{"formula": "CuNi4La", "sg": "P-6m2", "xc": "r2SCAN", "Fermi-level density of states [per eV per atom]": 0.74}
{"formula": "Zn9Ir4Y11", "sg": "Cmmm", "xc": "r2SCAN", "Fermi-level density of states [per eV per atom]": 0.51}
{"formula": "IrNi2Sc3", "sg": "P4/mmm", "xc": "r2SCAN", "Fermi-level density of states [per eV per atom]": 0.53}
{"formula": "NiFe2", "sg": "C2/m", "xc": "r2SCAN", "Fermi-level density of states [per eV per atom]": 0.59}